Computed values

With DFT-HSE06, we obtain for ZrCu2 in P21/m (lattice fixed to that of ZrGe2) a lowest optical phonon at the zone centre (negative if imaginary) of -45.63 cm⁻¹.

Calculations on LiAc(SO4)2 in P-3m1 with DFT-r2SCAN yield a mean electron effective mass of 0.68 electron masses.

With DFT-r2SCAN, we obtain for Sr3Al2NbO9 in P-3m1 a log moment slope with log volume of 0.30 and a hydrostatic bulk modulus of 177 GPa.

With r2SCAN with HSE06 band edges, we obtain for V(F) in Sr6Al7O16F in I-42d (remark: further charges may be stable) a transition level above valence band (+1/0) of 5.17 eV and a transition level below conduction band (+1/0) of 0.09 eV.

With DFT-r2SCAN, we obtain for BiMg2MnO6 in R3 a magnetisation of 0.21 T.

With DFT-r2SCAN, we obtain for Nb2PtGa in P21/m an elastic constant (C44) of 55.4 GPa, an elastic constant (C55) of 65.2 GPa, an elastic constant (C66) of 74.4 GPa, an elastic constant (C15) of 2.4 GPa, an elastic constant (C25) of 17.9 GPa and an elastic constant (C35) of -29.8 GPa.

With DFT-HSE06, we obtain for Cu5Ge in R32 (+1.6% (0001) biaxial strain) a lowest optical phonon at the zone centre (negative if imaginary) of 99.36 cm⁻¹.

Calculations on SrFeO3 (strontium ferrate(IV)) in C2/m with r2SCAN+U yield an electron density of states mass of 16 m_e, an effective density of conduction states at 300 K of 1.6e+21 per cm³, a distance to the next conduction band of its spin of 0.02 eV, a hole mass of 5.1 m_e, a hole density of states mass of 7.2 m_e and an effective density of valence states at 300 K of 4.8e+20 per cm³.

With DFT-HSE06, we obtain for Rb3NbS4 in Pnma an electronic permittivity of 3.51, a refractive index of 1.87, a birefringence of 0.029, a reflectance below the gap of 0.092 and an electronic polarisability of 27.4 Å³ per formula unit.

Calculations on K2AgNiCl6 in I4/m with r2SCAN+U yield a site moments (Ag) of -0.31 μB and a site moments (Ni) of 1.58 μB.

With DFT-r2SCAN, we obtain for LaPN2 in C2/c (T = 300 K) a frequency below which heat is carried (50%) of 55 cm-1 and a frequency below which heat is carried (90%) of 145 cm-1.

With DFT-r2SCAN, we obtain for MnRh2Te2Se2 in C2/m a field gradient Vzz (Te) of -8.48 ×10²¹ V/m², a field gradient's asymmetry (Te) of 0.47, a field gradient Vzz (Se) of -5.09 ×10²¹ V/m² and a field gradient's asymmetry (Se) of 0.15.

Calculations on Y2Ir5B4 in Fmmm with DFT-r2SCAN yield a mean interband ε2 from 800 to 2500 nm of 16.

With r2SCAN+rVV10, we obtain for C13H5F5O2 in P21 a bulk over shear modulus of 2.16, a longitudinal sound speed of 3.39 km/s, a transverse sound speed of 1.81 km/s, a mean sound speed of 2.02 km/s, a Debye temperature of 276 K and a minimum lattice thermal conductivity of 0.82 W/(m K).

With DFT-r2SCAN, we obtain for SrLa2In2 in P4/mbm a field gradient Vzz (Sr) of 6.45 ×10²¹ V/m², a field gradient's asymmetry (Sr) of 0.00, a quadrupole coupling size (Sr) of 47.6 MHz, a highest NQR line (Sr) of 7.93 MHz, a field gradient Vzz (La) of 11.3 ×10²¹ V/m² and a field gradient's asymmetry (La) of 0.18.

Calculations on holes in Se2O5 in P21/c with r2SCAN + spin-orbit coupling yield a Seebeck coefficient at 600 K (doping 1e+18 per cm³) of 735 μV/K, a Seebeck coefficient at 600 K (doping 1e+19 per cm³) of 537 μV/K, a Seebeck coefficient at 600 K (doping 1e+20 per cm³) of 340 μV/K and a Seebeck coefficient at 600 K (doping 1e+21 per cm³) of 154 μV/K.

Calculations on VCrC in P3m1 with DFT-r2SCAN yield a plasma frequency of 3.77 eV, a rms Fermi velocity of 3.19 ×10⁵ m/s, a resistivity times mean free path of 11.6 ×10⁻¹⁶ Ω m², a lowest plasma frequency of 3.48 eV, a highest plasma frequency of 4.30 eV and a resistivity times mean free path along best axis of 9.32 ×10⁻¹⁶ Ω m².

With r2SCAN+rVV10, we obtain for B1 terbium monotelluride a unscreened plasma energy of free electrons of 6.04 eV, a lowest plasmon of 13.96 eV, a plasmonic quality −ε1/ε2 at 633 nm of 0.74, a sunlight absorbed by an opaque piece of 41 %, a daylight through a 10 nm film of 74 % and a mean interband ε2 from 800 to 2500 nm of 2.0.

Calculations on Ba4As2HBr in R-3m ((0001) biaxial strain, ε∥ = +3%, ε⊥ = 0) with DFT-r2SCAN yield an energy relative to the unstrained cell of 12.81 meV/atom and a mean in-plane stress, positive in tension of 1.820 GPa.

Calculations on 6H-B Ba3NiSb2O9 with DFT (LDA) (remark: in its own antiferromagnetic order) yield a net magnetic moment of 0.0 μB per atom.

Calculations on C5H15B10IO2 in P-1 with r2SCAN+rVV10 shifted to the HSE06 gap yield a refractive index at long wavelengths of 1.76, an electronic permittivity of 3.09, a refractive index at 589 nm of 1.78, a birefringence at long wavelengths of 0.066, a birefringence at 589 nm of 0.073 and a Abbe number of 41.

Calculations on Ba3In4Bi4 in Immm with r2SCAN+rVV10 yield a mean interband ε2 from 800 to 2500 nm of 27.

Calculations on Sr2Cu4AgAs3 in P-4m2 with DFT-r2SCAN yield a states at the Fermi level of 0.25 per eV per atom.

With HSE06 + spin-orbit coupling, we obtain for hole carriers in Hg3AsS4Cl in P63mc a Seebeck coefficient at 300 K (doping 1e+18 per cm³) of 664 μV/K, a Seebeck coefficient at 300 K (doping 1e+19 per cm³) of 466 μV/K and a Seebeck coefficient at 300 K (doping 1e+20 per cm³) of 267 μV/K.